First-principles data

[r²SCAN] GeMo2N4 (#31): volume of the conventional unit cell = 151.3 Å³, number of formula units Z = 2
[SevenNet-l3i5 (machine-learned potential)] Cs3KRb2Te6 (#44) (remark: doubtful: it relaxed to a cell whose proportions differ from the given one's by over 8%): volume of the conventional unit cell = 1315 Å³, number of atoms in the cell = 24